Simulation summary

Task: estimate the MACE-MPA-0+D3(BJ) (machine-learned potential) result for stannite-type CZGS.
Answer: unit cell volume (Z = 2) 294.1 Å³ and volume per atom 18.38 Å³

Task: estimate the r2SCAN result for Sc2Be2C2S (P63/mmc).
Answer: unit cell volume 161.7 Å³ and number of atoms in the cell 14

Task: estimate the PBEsol result for Ti2V2Mn (I4/mmm).
Answer: unit cell volume 136.1 Å³ and number of formula units Z 2

Task: estimate the r2SCAN+rVV10 result for K₆HgTeSe₃ (P6₃mc).
Answer: unit cell volume 755.3 Å³ and number of formula units Z 2